DFT results

Bi2Cu2ScO4S2 (I4/mmm) by r2SCAN+rVV10 -> E_form -1.5 eV atom⁻¹
BaCa14La (P4/mmm) by r2SCAN -> average volume per atom 44 A^3/atom
Dy3InN (Pm-3m), neutral V_N, N-rich conditions by r2SCAN -> formation energy without structural relaxation 5.13 eV
magnesium indium telluride (R-3m) by r2SCAN+rVV10 -> compression modulus 28 GPa
Pd (111)/PtCoO2 (0001) junction by r2SCAN+rVV10 -> interfacial work of separation 5.12 J/m², shortest interatomic distance across the interface 2.75 angstrom, contact potential difference Φ(Pd) − Φ(PtCoO2) -0.02 eV
Hf2Hg (I4/mmm) by r2SCAN -> bulk resistivity times mean free path along the axis where the product is largest 23.9 ×10⁻¹⁶ Ω m²
barium trimolybdate (P21/c) by r2SCAN with spin–orbit coupling -> hole-band spin splitting 0.00 meV, spin-splitting parameter α of the valence band 0.00 eV Å, CB spin splitting 0.00 meV, spin-splitting parameter α of the conduction band 0.00 eV Å
NbAs (001) contact on RuSi (100) by r2SCAN+rVV10 with HSE06 band edges (remark: this method failed a lab check: a barrier's change between two metals on one substrate) -> φBn 0.43 eV
Ti4ZnSi2B4 (Cmmm) by r2SCAN -> logarithmic average phonon frequency ω_log 29.2 meV, λ⟨ω²⟩ (r2SCAN) 506 meV²
Ba2SrCaS4 (P2/m) by r2SCAN+rVV10 -> square root of the per-axis mean-square displacement (MSD) of Ba at 298 K 0.094 angstrom, square root of the per-axis mean-square displacement (MSD) of Sr at 298 K 0.091 angstrom, square root of the per-axis mean-square displacement (MSD) of Ca at 298 K 0.101 angstrom, square root of the per-axis mean-square displacement (MSD) of S at 298 K 0.097 angstrom
Al6TeSe2S3 (P3m1) by MACE-MPA-0+D3(BJ) (machine-learned potential) -> average volume per atom 24 A^3/atom
CuFeVO5 (Pnma) by r2SCAN -> energy by which the lowest altermagnetic ordering is favored over its best non-AM competitor -30.7 meV per magnetic atom
Sc2Ir2Zn (C2/c) by r2SCAN -> absorption cross section per particle volume (C_abs/V) for a small sphere immersed in water, 400 to 700 nm 12 μm²/μm³, absorption cross section per particle volume (C_abs/V) for a small sphere immersed in water, 700 to 1350 nm 4.8 μm²/μm³
NaCoMnSe3 (P21/m) by r2SCAN -> E_hull 55 meV/atom, atomization energy per atom 3.52 eV atom⁻¹, calculated density 4.58 g/cc
P63/mmc Be(10-11) on I4/mmm Ca4As2O(101), fit 3 by r2SCAN+rVV10 -> shortest interatomic distance across the interface 2.38 angstrom, interfacial dipole 3.14 eV
In5GaP6 (C222) by r2SCAN -> lowest zone-center optical phonon frequency (negative if imaginary) 66.97 1/cm, directionally averaged lattice thermal conductivity κL at 300 K 40.21 W/m-K, mean κ_lat of the monoisotopic crystal at T = 300 K 40.74 W/m-K